First-principles data

r2SCAN+U+rVV10 shifted to the HSE06 gap predicts that Br8 Fe2 Nb1 (space group C2/m) has a refractive index for 589 nm light polarised parallel to the b-axis of 2.15, a refractive index (589 nm, 37° from c) of 2.23 and an index of refraction at 37° to the a-axis for a wavelength of 589 nm of 2.88.

r2SCAN+rVV10 gives cubic Na2Se (110)/orthorhombic InOF (011) an ideal work of separation of 0.993 J m-2, a d_min (film–substrate) of 2.18 Å and an interface dipole Δ of -0.917 eV.

r2SCAN with HSE06 band edges gives a Ge-on-Bi antisite (GeBi) in Bi2 Ge1 O5 (space group Cmc21) a zero-phonon energy for hole capture at a centre of charge -1 of 1.99 eV, a lattice reorganization energy λ (h⁺ capture, initial q = -1) of 1.24 eV, a mean phonon energy ħω for hole capture at q = -1 of 44 meV, a Huang–Rhys factor S (lower bound, hole capture, q = -1) of 27.9, a classical hole capture barrier (q = -1) of 0.11 eV and an E_em (radiative h⁺ capture, initial charge -1) of 0.75 eV.

r2SCAN meta-GGA gives Y2Ir6B (space group Fm-3m) a bare conduction-electron plasma energy E_p of 5.60 eV, a lowest plasmon frequency of 13.77 eV, a solar absorptivity of the opaque material of 41 %, a visible transmittance T_vis at a film thickness of 10 nm of 27 % and an average imaginary part of the interband relative permittivity (800–2500 nm) of 34.

r2SCAN meta-GGA predicts that the Ge-Sr pair (GeZr–SrZr) in m-zirconium oxide (remark: the host may rearrange around Ge_Zr–Sr_Zr(+1); a lower state of Ge_Zr–Sr_Zr(+1) may be missing; the host may rearrange around Ge_Zr–Sr_Zr(0)) has a (+/0) charge transition level above the VBM of -0.05 eV.

r2SCAN+rVV10 predicts that hexagonal WC (10-10)/γ-AgI (100) (remark: this method failed a lab check: work of separation) has an ideal work of separation of 0.90 J m-2.

GGA-PBEsol predicts that Li2InAsS4 (space group I-42m) (remark: doubtful: two programs disagree under PBEsol) has a ⟨ε_∞⟩ of 12.09.

r2SCAN meta-GGA gives Sr6Pb2SO (space group Fm-3m) a largest normal-mode wavenumber at the simulation cell's Brillouin-zone center of 301.9 cm-1.